r²SCAN run on LaIrGe (space group P213) finished: density of states at the Fermi level = 0.28 per eV per atom
r²SCAN+rVV10 run on Pr7C3I10 (space group P-1, No. 2) finished: density of states at the Fermi level = 0.21 per eV per atom
r²SCAN run on Li3Rh2Al4 (space group P-3m1, No. 164) finished: density of states at the Fermi level = 0.37 per eV per atom
r²SCAN run on SrIn2Sn3 (space group C2/c, No. 15) finished: density of states at the Fermi level = 0.47 per eV per atom
r²SCAN run on MgNi3C (space group Pm-3m) finished: density of states at the Fermi level = 0.96 per eV per atom
r²SCAN run on TiCuGa (space group Imma, No. 74) finished: density of states at the Fermi level = 0.48 per eV per atom
r²SCAN run on BaPdIn (space group Pbcm) finished: density of states at the Fermi level = 0.52 per eV per atom
r²SCAN run on Sc3AgGa3 (space group C2/m, No. 12) finished: density of states at the Fermi level = 0.66 per eV per atom
r²SCAN+rVV10 run on Eu4AsSe3 (space group I4/mmm, No. 139) finished: density of states at the Fermi level = 1.16 per eV per atom
r²SCAN run on Nb12IrGa3 (space group Pmmm, No. 47) finished: density of states at the Fermi level = 0.96 per eV per atom
r²SCAN run on Sr4PdIn (space group C2/c, No. 15) finished: density of states at the Fermi level = 0.61 per eV per atom
r²SCAN run on Ti4ZnAl5 (space group P4/m, No. 83) finished: density of states at the Fermi level = 0.53 per eV per atom
r²SCAN run on Ba2AlNpS6 (space group Fm-3m, No. 225) finished: density of states at the Fermi level = 0.17 per eV per atom
r²SCAN run on CaIn2 (space group Imma) finished: density of states at the Fermi level = 0.35 per eV per atom
r²SCAN run on cubic VFeSb finished: density of states at the Fermi level = 0.22 per eV per atom
r²SCAN run on Sc4Ni3Cu (space group P4/mmm, No. 123) finished: density of states at the Fermi level = 0.61 per eV per atom
r²SCAN run on LaIrCuGa2 (space group P4/nmm, No. 129) finished: density of states at the Fermi level = 0.49 per eV per atom
r²SCAN run on Sr2CaPt (space group Pnma, No. 62) finished: density of states at the Fermi level = 0.61 per eV per atom
r²SCAN run on Sc4GaC2Sb (space group P-6m2, No. 187) finished: density of states at the Fermi level = 0.21 per eV per atom
r²SCAN run on Pd6GeSb (space group P4/mmm, No. 123) finished: density of states at the Fermi level = 0.39 per eV per atom
r²SCAN run on Sc6Ru7Al16 (space group Fm-3m, No. 225) finished: density of states at the Fermi level = 0.58 per eV per atom
r²SCAN+rVV10 run on Pr2Ni2I (space group Cmcm, No. 63) finished: density of states at the Fermi level = 0.63 per eV per atom
r²SCAN run on LaY2Cu2 (space group P4/mbm) finished: density of states at the Fermi level = 1.20 per eV per atom
r²SCAN run on SrPdSn6 (space group Amm2) finished: density of states at the Fermi level = 0.43 per eV per atom
r²SCAN run on Ta3Ru2 (space group P4/mmm) finished: density of states at the Fermi level = 0.80 per eV per atom
r²SCAN run on ScNbAl2 (space group P4/mmm, No. 123) finished: density of states at the Fermi level = 0.72 per eV per atom
r²SCAN run on Fe6Ni5Zn (space group Cmmm, No. 65) finished: density of states at the Fermi level = 0.60 per eV per atom
r²SCAN run on WRu5Ga4 (space group P4/mmm) finished: density of states at the Fermi level = 0.77 per eV per atom
r²SCAN run on LaNiRhGe2 (space group P4/nmm, No. 129) finished: density of states at the Fermi level = 0.38 per eV per atom
r²SCAN run on Ti9InAl2 (space group P4/mmm, No. 123) finished: density of states at the Fermi level = 0.91 per eV per atom
r²SCAN run on Ba3Pt2Au3 (space group Cmcm) finished: density of states at the Fermi level = 0.23 per eV per atom
r²SCAN+rVV10 run on LaYPSe (space group R3m, No. 160) finished: density of states at the Fermi level = 0.36 per eV per atom